{"compound": "Cr2RuSe4", "space_group": "P-1", "method": "HSE06", "calculated lowest direct bandgap [eV]": 0.86}